Computed values

| compound | space group | system | functional | theoretical direct gap E_g,dir [eV] |
|---|---|---|---|---|
| B2AsSb | P-4m2 | -0.75% biaxial strain in the (001) plane | GGA-PBEsol | 0.857 |
| TiLi8O6 | R-3 | at 9 GPa | GGA-PBEsol | 3.700 |